Crystal  Symmetry  Case  Method  Result
Rb2PtC2 (rubidium platinum carbide)  P-3m1  for T = 300 K  DFT (r2SCAN)  median speed of the phonons responsible for heat conduction along the hardest heat-flow direction 1.0 km/s; median lifetime of phonons carrying heat along the worst-conducting direction 10 ps
ScInTe3  Cmc21  at 300 K  r2SCAN+rVV10  κ-weighted median phonon group velocity for transport along the most conductive direction 1.3 km/s; median phonon scattering time for heat-carrying modes in the direction of best heat conduction 24 ps